DFT results

At the PET-OMAD-S (machine-learned potential) level, rhombohedral AuCs5AsP in R3m shows a volume of the unit cell (hexagonal axes, 24 atoms) of 884.8 Å³.
According to PET-OMat-S (machine-learned potential), monoclinic Ag2CuRbSe2 in C2/m has a volume of the unit cell (Z = 2) of 379.8 Å³ and a volume per atom of 31.65 Å³.
According to r²SCAN+rVV10, monoclinic PuTh2Rb3Se6 in C2/m has a volume of the unit cell of 763.0 Å³, a number of formula units Z of 2 and a volume per atom of 31.79 Å³.
At the HSE06 hybrid DFT level, beta-strontium cyanamide shows a volume of the unit cell (hexagonal axes) of 207.6 Å³ and a number of formula units Z of 3.
At the GGA-PBE level, A15 PdV3 shows a volume of the unit cell (Z = 2) of 111.4 Å³.
According to HSE06 hybrid DFT, Ti2VSi3 in Amm2 has a volume of the unit cell (Z = 2) of 165.3 Å³.
According to PET-OMat-S (machine-learned potential), orthorhombic ditungsten boride (W2B) in Pbcn has a volume of the unit cell (Z = 4) of 158.9 Å³.
According to PET-OMAD-S (machine-learned potential), cubic CaFCl in F-43m has a volume of the unit cell (12 atoms) of 229.7 Å³ and a volume per atom of 19.14 Å³.
At the DFT-LDA level, Pb3SeTe2 in P-3m1 shows a volume of the unit cell (Z = 1) of 185.1 Å³.
According to r²SCANh, hexagonal Al2BP3O12 in P63/m has a volume of the unit cell (Z = 2) of 384.5 Å³.
At the r2SCAN meta-GGA level, tetragonal SnBaN2 in P4/nmm shows a volume of the unit cell of 143.1 Å³, a number of atoms in the cell of 8 and a volume per atom of 17.88 Å³.
At the r²SCAN+rVV10 level, rhombohedral Ga2Yb6As2Se5 in R-3m shows a volume of the unit cell (hexagonal axes, Z = 3) of 1058 Å³.
According to PET-MAD-S 1.6 (machine-learned potential), tetragonal Ga4InP3As2 in I-4m2 has a volume of the unit cell of 444.7 Å³, a number of atoms in the cell of 20 and a volume per atom of 22.24 Å³.
At the r2SCAN meta-GGA level, cubic vanadium disilicide (VSi2) in Fm-3m shows a volume of the unit cell of 185.7 Å³ and a number of formula units Z of 4.
At the r²SCAN+rVV10 level, monoclinic BPF6 in Cm shows a volume of the unit cell (16 atoms) of 240.5 Å³.
At the r²SCAN+rVV10 level, monoclinic PbCa2NaCl8 in P2/m shows a volume of the unit cell of 328.6 Å³, a number of formula units Z of 1 and a volume per atom of 27.38 Å³.
According to HSEsol, triclinic SnAu2CdS4 in P-1 has a volume of the unit cell of 371.2 Å³ and a number of atoms in the cell of 16.
According to PET-OMat-S (machine-learned potential), orthorhombic In3AlRh2Cu2Fe4Hf4 in Fmm2 (remark: not the ground state) has a volume of the unit cell of 1001 Å³ and a number of formula units Z of 4.
According to r2SCAN meta-GGA, trigonal BeMn6Nb6GeSi2As2 in P3 has a volume of the unit cell (18 atoms) of 264.8 Å³ and a volume per atom of 14.71 Å³.
According to optB88-vdW, rhombohedral GaSiS in R-3m has a volume of the unit cell (hexagonal axes, Z = 6) of 401.7 Å³.
At the PET-OMAD-S (machine-learned potential) level, orthorhombic molybdenum diphosphide (MoP2) in Cmc21 shows a volume of the unit cell (Z = 4) of 172.2 Å³.
According to r2SCAN meta-GGA, sulvanite Cu3NbSe4 in P-43m has a volume of the unit cell (8 atoms) of 181.6 Å³.
At the N12 level, CuNiO2 in C2/m shows a volume of the unit cell of 73.81 Å³ and a number of formula units Z of 2.
At the GGA-PBEsol level, tetragonal CdCoAs in P4/nmm shows a volume of the unit cell of 96.62 Å³ and a number of atoms in the cell of 6.
At the GGA-PBEsol level, orthorhombic CuMg2 in Fddd shows a volume of the unit cell (Z = 16) of 845.8 Å³ and a volume per atom of 17.62 Å³.
According to r2SCAN meta-GGA, monoclinic Ga8AuAg2 in C2/m has a volume of the unit cell (Z = 2) of 408.1 Å³.
According to GGA-PBEsol, cubic K4Br3F in Pm-3m has a volume of the unit cell (8 atoms) of 258.8 Å³.
At the r2SCAN meta-GGA level, A15 AlV3 (remark: doubtful) shows a volume of the unit cell of 109.6 Å³ and a number of formula units Z of 2.
At the PET-OMat-S (machine-learned potential) level, tetragonal Cd2SeO in P-4m2 shows a volume of the unit cell (Z = 1) of 90.52 Å³ and a volume per atom of 22.63 Å³.
According to TPSS, γ-nickel has a volume of the unit cell (4 atoms) of 41.93 Å³.
According to PET-OMAD-S (machine-learned potential), monoclinic WBa2O3F4 in Cc has a volume of the unit cell of 622.4 Å³, a number of atoms in the cell of 40 and a volume per atom of 15.56 Å³.
According to GGA-PBE, Zr2TiN3 in C2/m has a volume of the unit cell (Z = 4) of 272.0 Å³ and a volume per atom of 11.33 Å³.